First-principles data

hexagonal AuHf3N2 in P6_3/mmc, no. 194 by r2SCAN meta-GGA → computed band gap with spin-orbit coupling 0.00 eV